DFT results

Task: estimate the r²SCAN result for Hf2Zn3Al (space group Fmmm).
Answer: energy above hull (E_hull) 9 meV/atom, energy of cohesion 3.81 eV/atom, density of states at the Fermi level 0.39 per eV per atom, band-structure Sommerfeld coefficient γ_band 5.52 mJ/(mol K²), ρ 9.61 g cm⁻³ and formation energy per atom including spin-orbit coupling -0.352 eV/atom

Q: What does r2SCAN, harmonic, at constant volume give for TiTh2La2N5 (space group Immm, orthorhombic)?
A: The molar heat capacity at constant volume at 298 K (harmonic, r²SCAN) is 215 J/(mol K).

Q: What does r²SCAN give for RuNiCoW (space group Pmmm, orthorhombic)?
A: The energy above hull (E_hull) is 61 meV/atom, the energy of cohesion is 5.89 eV/atom, the density of states at the Fermi level is 0.50 per eV per atom, the band-structure Sommerfeld coefficient γ_band is 4.68 mJ/(mol K²), the ρ is 13.33 g cm⁻³ and the formation energy per atom including spin-orbit coupling is 0.027 eV/atom.

Task: estimate the PET-OMAD-S (machine-learned potential) result for Sc3InO (space group Pm-3m).
Answer: min. optical phonon freq. at Γ (imag. as negative) 152.8 1/cm, isotropically averaged linear thermal expansion coefficient (TEC) at 300 K 10.85 10⁻⁶/K, mean Gruneisen parameter ⟨γ⟩ (300 K) 1.506, constant-pressure heat capacity (Cp) at 300 K 112.25 J/(mol K) and S_298.15 133.80 J/(mol K)

Q: What does r²SCAN give for Ga2Zn2V5 (space group C2/m, monoclinic)?
A: The energy above hull (E_hull) is 91 meV/atom, the energy of cohesion is 3.69 eV/atom, the density of states at the Fermi level is 0.62 per eV per atom, the band-structure Sommerfeld coefficient γ_band is 13.05 mJ/(mol K²) and the ρ is 6.86 g cm⁻³.

Q: What does r²SCAN give for Sn7Pd5 (space group C2, monoclinic)?
A: The energy above hull (E_hull) is 43 meV/atom, the energy of cohesion is 3.99 eV/atom, the density of states at the Fermi level is 0.33 per eV per atom, the band-structure Sommerfeld coefficient γ_band is 9.4 mJ/(mol K²), the ρ is 8.83 g cm⁻³ and the formation energy per atom including spin-orbit coupling is -0.371 eV/atom.

Q: What does r2SCAN+rVV10 give for melt-quenched amorphous Hf20.5Al15.4O64.1 (remark: a learned potential made the glass)?
A: The vibrational entropy at 300 K is 2.09 k_B per atom and the ZPVE is 76.8 meV/atom.

Q: What does r2SCAN+rVV10 give for melt-quenched amorphous Sn19.5Ga14Zn3.3O63.2 (remark: a learned potential made the glass)?
A: The vibrational entropy at 300 K is 2.35 k_B per atom and the ZPVE is 69.0 meV/atom.